Cu2CdGeSe3S (space group Cm), (010) surface, ending in CuSe over CdGeSeS
functional: r2SCAN meta-GGA
mean in-plane tensile surface stress: 0.1 N/m

CrPdNi6 (space group P4/mmm)
functional: GGA-PBEsol
magnetization M: 0.00 Bohr magnetons per atom

trigonal K3AcNb2O8 (space group P-3m1, No. 164)
functional: r2SCAN meta-GGA
CBM effective mass: 0.58 mₑ

orthorhombic Cu2SnSe2S (space group Cmc21, No. 36), electrons in the conduction band
functional: HSE06+SOC
Seebeck coefficient S at T = 600 K and doping concentration 1e+18 cm⁻³: -281 μV/K
Seebeck coefficient S at T = 600 K and doping concentration 1e+19 cm⁻³: -129 μV/K
Seebeck coefficient S at T = 600 K and doping concentration 1e+20 cm⁻³: -80 μV/K

cubic Li3TlTiS4 (space group P-43m, No. 215), Al substituting for Ti
functional: r2SCAN+rVV10 with HSE06 band edges
remark: further charges may be stable
zero-phonon line for electron capture in charge state 0: 2.36 eV
relaxation energy for electron capture in charge state 0: 0.79 eV
mean phonon energy ħω for electron capture at q = 0: 34 meV
lower bound on the HR factor for electron capture at charge 0: 23.5
classical barrier for nonradiative electron capture in the 0 charge state: 0.77 eV
luminescence peak if a centre of charge 0 captures an electron radiatively: 1.57 eV

orthorhombic Sr4FeRuO8 (space group Cmmm, No. 65)
functional: r2SCAN+U
energy above hull (E_hull): 0.0 meV atom⁻¹
density: 5.49 g/cm³

orthorhombic Rb2GdCl5 (space group Pnma, No. 62)
functional: r2SCAN+rVV10
cell volume per atom: 28.4 Å3/atom

monoclinic Sn4ZnPbS2Te4 (space group Cm, No. 8)
functional: GGA-PBEsol
cell volume per atom: 29.1 Å3/atom

cubic Ba3Zn5In2O11 (space group F-43m, No. 216)
functional: r2SCAN meta-GGA
distance between the nearest zinc and oxygen atoms: 1.92 Å
distance between the nearest indium and oxygen atoms: 2.17 Å
distance between the nearest barium and oxygen atoms: 2.75 Å

rhombohedral CdSiF6 (space group R-3, No. 148)
functional: HSE06 hybrid DFT
remark: doubtful: it includes the strain energy of another functional's geometry
formation energy per atom: -2.98 eV/atom

monoclinic Pt2SnS6 (space group C2/m, No. 12), calculated at 600 K
functional: r2SCAN+rVV10
median mean free path Λ of thermal energy carriers: 64 nm
v_median of heat-carrying phonons: 3.0 km/s
thermal-conductivity-weighted median phonon lifetime: 19 ps

In3Al5P6Sb2 (space group R3m)
functional: PET-MAD-S 1.6 (machine-learned potential)
lowest optical-branch frequency at the BZ center (negative for an imaginary mode): 28.24 1/cm
lattice thermal conductivity at 300 K, averaged over x, y and z: 15.31 W/m·K
basal-plane (⊥ c) lattice thermal conductivity at T = 300 K: 20.21 W/m·K
phonon thermal conductivity along the c-axis at 300 K: 5.500 W/m·K
Tr(κL)/3 at 300 K with zero isotopic mass variance: 15.37 W/m·K